First-principles data

monoclinic Mn2Co4AlSn [C2/m] by DFT (PBEsol) → conventional cell volume 191.9 Å³, number of atoms in the cell 16
Zn2SiS4 [I-42m] by r2SCAN meta-GGA → unit cell volume (14 atoms) 289.5 Å³
orthorhombic BaMgPt2In [F222] by DFT (PBEsol) → volume of the unit cell (20 atoms) 456.5 Å³
tetragonal NaInTe2 [I4/mcm] by r2SCAN+rVV10 → unit-cell volume (16 atoms) 493.4 Å³
tetragonal Gd3Al [P4mm] by DFT (PBEsol) (remark: not the ground state) → cell volume V (4 atoms) 104.7 Å³
orthorhombic YIn2N3 [Immm] by DFT (PBE) → unit-cell volume 162.6 Å³, number of atoms in the cell 12
MoN [P63mc] by DFT (PBEsol) → unit cell volume (4 atoms) 46.21 Å³
K3NaN4Cl2 [Cm] by r2SCAN meta-GGA → unit cell volume 434.9 Å³, number of formula units Z 2
monoclinic SnNbF6 [C2/m] by r2SCAN+rVV10 → unit cell volume (32 atoms) 409.9 Å³
cubic zinc rhodate (ZnRh2O4) [Fd-3m] by MACE-MPA-0 (machine-learned potential) → cell volume V (Z = 8) 647.0 Å³
1T-zirconium(IV) telluride [P-3m1] by r2SCAN+D3(BJ) → cell volume V (Z = 1) 92.20 Å³, volume per atom 30.73 Å³
BaCa2P2 [P-3m1] by r2SCAN meta-GGA → unit cell volume 154.5 Å³, number of formula units Z 1
GaAl2N2P [P3m1] by DFT (PBEsol) → conventional cell volume 81.76 Å³, number of formula units Z 1
ZrAu2Al [P63/mmc] by r2SCAN+SOC → conventional cell volume (Z = 2) 147.0 Å³
B2 RuAl [Pm-3m] by PET-OMAD-S (machine-learned potential) → volume of the conventional unit cell (2 atoms) 26.31 Å³
V4C2SnPb [P-6m2] by MACE-MPA-0 (machine-learned potential) → volume of the unit cell 112.4 Å³, number of formula units Z 1
Cs2I5Br [P21/m] by r2SCAN+rVV10 → conventional cell volume 711.5 Å³, number of atoms in the cell 16
cubic La3AlC [Pm-3m] by DFT (PBEsol) → conventional cell volume (Z = 1) 135.2 Å³, volume per atom 27.04 Å³
trigonal ordered AlAs0.5Sb0.5 [P3m1] by DFT (PBEsol) → volume of the unit cell (4 atoms) 103.8 Å³
MgTaOs2 [Fm-3m] by r2SCAN meta-GGA → unit-cell volume (Z = 4) 244.8 Å³, volume per atom 15.30 Å³
stillwellite-type strontium borophosphate [P3221] by DFT (PBEsol) → unit cell volume (Z = 3) 278.4 Å³
Li3Zn3ScTi5O16 [P21] by HSE06 hybrid DFT → volume of the unit cell (Z = 2) 595.3 Å³, volume per atom 10.63 Å³
LaAg4Ga2 [I4/mmm] by PET-OMat-S (machine-learned potential) → volume of the unit cell 280.9 Å³, number of atoms in the cell 14, volume per atom 20.06 Å³
orthorhombic Y3SiO [Pnma] by r2SCAN meta-GGA → volume of the unit cell (20 atoms) 416.6 Å³